We ran rev-vdW-DF2 on Hf2Te3Se (Pm) and found that its unit cell volume is 525.5 Å³ and its number of formula units Z is 3.